First-principles data

Compound; Symmetry; Theory; Unit cell volume [Å³]; Number of atoms in the cell
KBrF2; P63/mmc; DFT (LDA); 173.3; 8